Calculated properties

compound; symmetry; case; functional; remark; result
Cu4Zr7S16; R3m; Cu(i); r²SCAN with HSE06 band edges; Its formation energy is below zero at every Fermi level, so either the crystal takes up this defect in bulk, or a competing phase that would limit it isn't listed; "charge-state transition level (+1/0) referenced to the VBM 1.08 eV; charge-state transition level (+1/0) under the CBM 0.01 eV"
Zr2CO; R-3m; -0.5% uniaxial strain along [0001]; GGA-PBEsol; -; ρ(300 K) 14.9 μΩ-cm